Simulation summary

[RPBE] Fe₃Co₄Ge₂ (P-3m1, no. 164) (remark: on (01−13)): RPBE electric double-layer capacitance = 18.8 μF/cm², E_pzc from RPBE = -0.18 V